DFT results

Formula, Space group, System, Theory, Remark, Result
Ti6Fe2Co3Ir, #107, "(110) biaxial strain, ε = -4.5%", DFT-r2SCAN, -, net spin moment 0.30 μB/atom
C10H16B2Cl6P2, #36, -, r2SCAN+rVV10, -, mean Bader atomic volume of carbon 12.4 Å³; mean Bader atomic volume of hydrogen 6.5 Å³; mean Bader atomic volume of boron 3.4 Å³; mean Bader atomic volume of phosphorus 9.7 Å³; mean Bader atomic volume of chlorine 32.2 Å³
Cs8Li4Ge12SbAs3, #146, -, DFT-r2SCAN, -, ρ_calc 4.27 g/cm3; energy above the convex hull of competing phases 23 meV/atom; cohesive energy 2.87 eV per atom
LuCuS2, #156, free carriers (electrons), HSE06+SOC, -, Seebeck coefficient α for a doping density of 1e+18/cm³ at 300 K -611 uV/K; Seebeck coefficient α for a doping density of 1e+19/cm³ at 300 K -414 uV/K; Seebeck coefficient α for a doping density of 1e+20/cm³ at 300 K -226 uV/K; Seebeck coefficient α for a doping density of 1e+21/cm³ at 300 K -87 uV/K
Re2C, P63/mmc, -, DFT-r2SCAN, -, surface energy of the most stable facet and termination in the C-rich limit 3.55 J/m2; electron work function for the energetically most favorable surface orientation and termination in the carbon-rich limit 4.84 eV
ScRuCo2C, #123, "(001) biaxial strain, ε = +1%", DFT-HSE06, doubtful; without LO-TO splitting, highest Γ-point phonon frequency 584 cm^-1
"BaTiO3/SrHf0.25Sn0.75O3, pseudomorphic on BaTiO3(001)", -, -, a dielectric-dependent hybrid+SOC, this method failed a lab check: barrier for electrons, electron barrier from BaTiO3 into SrHf0.25Sn0.75O3 1.372 eV
CsPbTlCl6, #149, "(11-20) biaxial strain, ε = +2%", DFT (LDA), doubtful: it relaxed to a cell whose proportions differ from the given one's by over 8%, cell volume per atom 33.9 Å3/atom
La6NiGe2, #189, -, DFT-r2SCAN, -, calculated Eg 0.00 eV
Na5Ni2(CO3)2(PO4)2, #6, -, DFT-HSE06, -, calculated Eg 1.21 eV
V3Mn2Al2, #166, -, DFT-r2SCAN, -, cell volume per atom 13.6 Å3/atom
PdCrSbO6, #102, -, r2SCAN+U and PBEsol+U, -, C11 258 GPa; C12 224 GPa; C13 153 GPa; C33 480 GPa; C44 117 GPa; C66 221 GPa